First-principles data

Formula & Space group & Functional & Result & experimental value \\
\hline
MnAlSi & P4/nmm & r²SCAN & ρ$_{calc}$ 4.37 g cm⁻³; energy relative to competing phases 10 meV per atom; atomisation energy per atom 4.11 eV per atom; total DOS at the Fermi energy 0.30 per eV per atom & - \\
Hg2GeSe & P-3m1 & r²SCAN+rVV10 & ρ$_{calc}$ 9.36 g cm⁻³; energy relative to competing phases 43 meV per atom; atomisation energy per atom 2.15 eV per atom; total DOS at the Fermi energy 0.18 per eV per atom & - \\
Fe$_3$Ti$_2$Sb$_2$ & R3m & r²SCAN & ρ$_{calc}$ 7.89 g cm⁻³; energy relative to competing phases 101 meV per atom; atomisation energy per atom 4.29 eV per atom; total DOS at the Fermi energy 0.20 per eV per atom & - \\
MgCsPo$_3$ & Cmcm & r²SCAN+rVV10 & ρ$_{calc}$ 6.49 g cm⁻³; energy relative to competing phases 231 meV per atom; atomisation energy per atom 2.50 eV per atom; total DOS at the Fermi energy 0.54 per eV per atom & - \\
Ca$_9$K & P4/mmm & r²SCAN & ρ$_{calc}$ 1.46 g cm⁻³; atomisation energy per atom 1.92 eV per atom; total DOS at the Fermi energy 1.172 per eV per atom & - \\
P$_4$NH$_3$ & Cm & r²SCAN+D4 & ρ$_{calc}$ 1.51 g cm⁻³; energy relative to competing phases 128 meV per atom & - \\
tetragonal TaO$_5$P & - & r²SCAN & ρ$_{calc}$ 5.84 g cm⁻³; energy relative to competing phases 20 meV per atom; atomisation energy per atom 6.44 eV per atom & - \\
WKRbO$_4$ & Cmcm & r²SCAN & ρ$_{calc}$ 4.31 g cm⁻³; energy relative to competing phases 14 meV per atom; atomisation energy per atom 5.34 eV per atom & - \\
Tm2CuIn & Fm-3m & r²SCAN & ρ$_{calc}$ 9.42 g cm⁻³; energy relative to competing phases 67 meV per atom; total DOS at the Fermi energy 0.51 per eV per atom & - \\
CuSiB$_6$ & Cmce & r²SCAN & ρ$_{calc}$ 3.65 g cm⁻³; energy relative to competing phases 55 meV per atom; atomisation energy per atom 5.69 eV per atom & - \\
ThZrCN$_4$ & P4mm & r²SCAN & ρ$_{calc}$ 5.39 g cm⁻³; energy relative to competing phases 34 meV per atom; atomisation energy per atom 6.75 eV per atom & - \\
SnInPd$_4$Mn$_2$ & R$\bar{3}$m & r²SCAN & ρ$_{calc}$ 9.82 g cm⁻³; energy relative to competing phases -4 meV per atom; atomisation energy per atom 4.11 eV per atom; total DOS at the Fermi energy 0.37 per eV per atom & - \\
Fe$_4$Ba$_4$O$_{11}$ & Amm2 & r²SCAN & ρ$_{calc}$ 5.90 g cm⁻³; atomisation energy per atom 5.35 eV per atom & - \\
OsCuBa$_2$O$_6$ & I4/mmm & r²SCAN & ρ$_{calc}$ 7.77 g cm⁻³; energy relative to competing phases 10 meV per atom; atomisation energy per atom 5.26 eV per atom; total DOS at the Fermi energy 0.61 per eV per atom & - \\
Cu3ScS3 & R-3 & r²SCAN & ρ$_{calc}$ 4.85 g cm⁻³; energy relative to competing phases 10 meV per atom; atomisation energy per atom 4.45 eV per atom & - \\
Ga$_7$Pt$_3$ & Im$\bar{3}$m & r²SCAN & ρ$_{calc}$ 10.47 g cm⁻³; energy relative to competing phases 8 meV per atom; atomisation energy per atom 4.25 eV per atom; total DOS at the Fermi energy 0.23 per eV per atom & - \\
PdF$_3$ & P4$_2$nm & r²SCAN & ρ$_{calc}$ 5.00 g cm⁻³; energy relative to competing phases 35 meV per atom; atomisation energy per atom 3.13 eV per atom & - \\
GaNiLa$_2$I & P$\bar{6}$m2 & r²SCAN & ρ$_{calc}$ 6.33 g cm⁻³; atomisation energy per atom 4.33 eV per atom & - \\
rutile ZnF2 & P42/mnm & r²SCAN & ρ$_{calc}$ 4.96 g cm⁻³; energy relative to competing phases -2559 meV per atom; atomisation energy per atom 3.67 eV per atom & density = 5 g/cm³ (298 K), cohesive energy = 3.63 eV per atom (heats of formation) \\
Cr$_3$Fe$_2$Cu$_5$O$_{10}$ & C2/m & HSE06 & ρ$_{calc}$ 5.56 g cm⁻³ & - \\
NaMn$_2$O$_4$H & P$\bar{1}$ & r²SCAN+U+rVV10 & ρ$_{calc}$ 3.90 g cm⁻³ & - \\
Bi$_3$Ba$_4$LiO$_{12}$ & Im$\bar{3}$m & r²SCAN & ρ$_{calc}$ 7.43 g cm⁻³; energy relative to competing phases -29 meV per atom; atomisation energy per atom 4.53 eV per atom & - \\
TlNa$_5$O$_4$ & P2$_1$2$_1$2 & r²SCAN & ρ$_{calc}$ 4.32 g cm⁻³; energy relative to competing phases 24 meV per atom; atomisation energy per atom 3.20 eV per atom & - \\
RhSi & P6$_3$/mmc & r²SCAN & ρ$_{calc}$ 7.45 g cm⁻³; atomisation energy per atom 5.71 eV per atom; total DOS at the Fermi energy 0.341 per eV per atom & RhSi (B20, P213): density = 8.5 g/cm³ (X-ray density) \\
F6InLiSn & Pc, No. 7 & r²SCAN & ρ$_{calc}$ 4.27 g cm⁻³; atomisation energy per atom 4.09 eV per atom & - \\
Th3In & Pm-3m & r²SCAN & ρ$_{calc}$ 11.06 g cm⁻³; energy relative to competing phases -12 meV per atom; atomisation energy per atom 5.28 eV per atom; total DOS at the Fermi energy 0.97 per eV per atom & - \\
TiHg$_3$GeF$_{10}$ & P2$_1$ & r²SCAN & ρ$_{calc}$ 5.97 g cm⁻³; energy relative to competing phases 7 meV per atom; atomisation energy per atom 3.73 eV per atom & - \\
V5OsBeSi & Pmm2 & r²SCAN & ρ$_{calc}$ 8.03 g cm⁻³; energy relative to competing phases 77 meV per atom; atomisation energy per atom 5.39 eV per atom; total DOS at the Fermi energy 0.89 per eV per atom & - \\
CrNa$_2$F$_4$ & P2$_1$/c & PBE & ρ$_{calc}$ 3.04 g cm⁻³; energy relative to competing phases 117 meV per atom; atomisation energy per atom 4.09 eV per atom & - \\
SnRhU & P$\bar{6}$2m & r²SCAN & ρ$_{calc}$ 11.90 g cm⁻³; energy relative to competing phases -91 meV per atom; atomisation energy per atom 5.37 eV per atom; total DOS at the Fermi energy 0.83 per eV per atom & - \\
Cu$_3$La$_4$Sb$_5$As$_3$ & Pmm2 & r²SCAN+rVV10 & ρ$_{calc}$ 7.17 g cm⁻³; atomisation energy per atom 4.44 eV per atom; total DOS at the Fermi energy 0.30 per eV per atom & - \\
V$_2$CO & R$\bar{3}$m & PBE & ρ$_{calc}$ 5.80 g cm⁻³; energy relative to competing phases 123 meV per atom; atomisation energy per atom 6.59 eV per atom; total DOS at the Fermi energy 0.53 per eV per atom & - \\